DFT results

r²SCAN+U run on Ca3Cr3(PO4)4 (P-1) finished: enthalpy of formation = -2.77 eV atom⁻¹
r²SCAN+U+rVV10 run on NiRa₂Cl₆ (Fm3̄m) finished: enthalpy of formation = -2.29 eV atom⁻¹